We ran PET-MAD, by classical dynamics on NaLiBa2F6 (space group P21/c, monoclinic) (element: Li, temperature: 600, vacancies: 2) (remark: an upper limit) and found that its log10 of the Li tracer diffusion coefficient (or its upper bound) at 600 K with 2% Li vacancies, from MD with a universal interatomic potential is -7.49 cm²/s and its log₁₀ σ_Li (ionic, 600 K, 2% of Li sites vacant, universal-potential MD, value or upper limit) is -3.17 S/cm.